formula & space group & theory & result \\
\hline
monoclinic Y2Cu3Zn & Cm & r2SCAN+SOC & volume of the conventional unit cell (12 atoms) 216.7 Å³ \\
trigonal ZnSiN2 & P3m1 & PBE+D3(BJ) & volume of the conventional unit cell (Z = 1) 42.27 Å³; volume per atom 10.57 Å³ \\
monoclinic MgCdZn2O4 & Pm & SevenNet-l3i5 (machine-learned potential) & volume of the conventional unit cell 107.3 Å³; number of formula units Z 1 \\
monoclinic AgCuTa2O6 & C2/m & HSE06 & volume of the conventional unit cell 573.2 Å³; number of atoms in the cell 40 \\
cubic OsSi & Pm-3m & LAK & volume of the conventional unit cell (Z = 1) 25.56 Å³ \\
trigonal Ba3MnNb2O9 & P-3m1 & PBE+U & volume of the conventional unit cell 218.1 Å³; number of atoms in the cell 15; volume per atom 14.54 Å³ \\
tetragonal Ba3Sc2H2O5 & I4/mmm & r²SCAN & volume of the conventional unit cell (Z = 2) 390.2 Å³; volume per atom 16.26 Å³ \\
tetragonal ZnCd2HgS4 & P-42m & Stillinger-Weber (force field) & volume of the conventional unit cell 189.0 Å³; number of formula units Z 1; volume per atom 23.62 Å³ \\
TiVMoIr & F-43m & PBEsol & volume of the conventional unit cell 226.4 Å³; number of atoms in the cell 16 \\
α-LiBi & - & r²SCAN & volume of the conventional unit cell (Z = 1) 48.15 Å³; volume per atom 24.07 Å³ \\
hexagonal Ta3MoS8 & P63/mmc & r2SCAN+rVV10 & volume of the conventional unit cell 457.4 Å³; number of formula units Z 2 \\
rhombohedral Au3Hg & R-3m & r²SCAN & volume of the conventional unit cell (hexagonal axes, 12 atoms) 223.1 Å³ \\
trigonal Pt2Ag & P-3m1 & PBEsol & volume of the conventional unit cell 46.23 Å³; number of formula units Z 1 \\
trigonal Hf2PtNi3Al2 & P3m1 & PBEsol & volume of the conventional unit cell (Z = 1) 117.8 Å³; volume per atom 14.72 Å³ \\
tetragonal Al2MoO6 & P42/mnm & r²SCAN & volume of the conventional unit cell 172.6 Å³; number of atoms in the cell 18 \\
Mn2TiRuO6 & Ibca & r2SCAN+U & volume of the conventional unit cell 885.6 Å³; number of formula units Z 8 \\
trigonal CdIn2HfO4 & P-3m1 & PBE+D3(BJ) & volume of the conventional unit cell (Z = 1) 141.5 Å³ \\
Cu5AuI6 & C222 & optB86b-vdW & volume of the conventional unit cell 650.9 Å³; number of atoms in the cell 24 \\
hexagonal CsMgBr3 & P63/mmc & r²SCAN & volume of the conventional unit cell 331.6 Å³; number of atoms in the cell 10; volume per atom 33.16 Å³ \\
InGe3Te & R-3m & r2SCAN+rVV10 & volume of the conventional unit cell (hexagonal axes, 30 atoms) 824.7 Å³; volume per atom 27.49 Å³ \\
rhombohedral Sc3GaN4 & R-3m & PBEsol & volume of the conventional unit cell (hexagonal axes) 257.8 Å³; number of formula units Z 3 \\
orthorhombic AlGa3As2P2 & Cmm2 & r2SCAN+D3(BJ) & volume of the conventional unit cell 342.6 Å³; number of atoms in the cell 16 \\
TaSnSe4 & P2/m & PBE+D3(BJ) & volume of the conventional unit cell 144.9 Å³; number of formula units Z 1 \\
cubic Y4RuS3 & Pm-3m & r²SCAN & volume of the conventional unit cell 173.8 Å³; number of atoms in the cell 8 \\